DFT results

* 1T-SnSe2 (P-3m1): LDA conventional cell volume 75.70 Å³, number of formula units Z 1
* tetragonal Ag5FCl4 (I4/mmm): PET-OMAD-S (machine-learned potential) cell volume V 408.1 Å³, number of atoms in the cell 20, volume per atom 20.41 Å³
* tetragonal InNaClI (P4/mmm): revPBE volume of the unit cell (Z = 1) 152.1 Å³
* rhombohedral La2NBr (R-3m): r²SCAN+rVV10 unit-cell volume (hexagonal axes, Z = 3) 276.7 Å³, volume per atom 23.06 Å³